Simulation summary

Within HSE06+D3(BJ), In2Ga2SSe3 (Pm, monoclinic) ((001) plane strained biaxially by -3%, remaining dimensions unchanged) is found to have a wavenumber of the lowest-lying optical phonon at the Brillouin zone centre (negative if imaginary) of 49.74 cm^-1.
Within PBEsol, Cd4Zn3S5Te2 (R3m, rhombohedral) (-1% (0001) biaxial strain) is found to have a wavenumber of the lowest-lying optical phonon at the Brillouin zone centre (negative if imaginary) of 16.00 cm^-1.
Ge5SSe3Te (R3m, rhombohedral) (+0.5% (0001) biaxial strain) was studied in PBEsol, where its wavenumber of the lowest-lying optical phonon at the Brillouin zone centre (negative if imaginary) equals 40.77 cm^-1.
AgTl3P2Se2 (P-4m2, tetragonal) was studied in r²SCAN, where its wavenumber of the lowest-lying optical phonon at the Brillouin zone centre (negative if imaginary) equals 25.14 cm^-1.